HgCdSe2 (P212121) by r2SCAN+rVV10 -> unit cell volume 446.9 Å³, number of formula units Z 4, volume per atom 27.93 Å³
B2CErRh2 (I4/mmm, no. 139) by r2SCAN -> unit cell volume (Z = 2) 145.1 Å³
NaAuICl (No. 160) by PBEsol -> conventional cell volume (hexagonal axes) 410.8 Å³, number of formula units Z 3
MgBeTe$_{2}$ (No. 122) by r2SCAN+rVV10 -> unit cell volume 438.9 Å³, number of atoms in the cell 16
Ho$_{2}$Pt$_{9}$Ge$_{3}$ (No. 15) by r2SCAN -> unit cell volume 932.4 Å³, number of formula units Z 4, volume per atom 16.65 Å³
Rb$_{2}$SCl$_{6}$ (No. 225) by LDA -> conventional cell volume (Z = 4) 865.5 Å³
CsCl-type ammonium chloride (No. 215) by vdW-DF3-opt2 -> cell volume V (Z = 1) 54.96 Å³
GaSO3H (P-1) by vdW-DF-cx -> cell volume V 148.7 Å³, number of atoms in the cell 12